Calculated properties

| Formula | Space group | Functional | Result |
|---|---|---|---|
| LiFe3O2Cl6 | P-3m1 | r2SCAN+U+rVV10 | unit-cell volume 223.6 Å³; number of atoms in the cell 12; volume per atom 18.63 Å³ |
| Mg₂O₄Si | Cmc2₁, #36 | DFT-HSE06 | unit-cell volume 242.0 Å³; number of formula units Z 4 |
| CdMg3Te4 | Pmm2 | DFT-r2SCAN | unit-cell volume 272.6 Å³; number of formula units Z 1 |
| Mn₂Na₂O₇Sb₂ | P3̄m1, #164 | PBE+U | unit-cell volume 242.7 Å³; number of formula units Z 1 |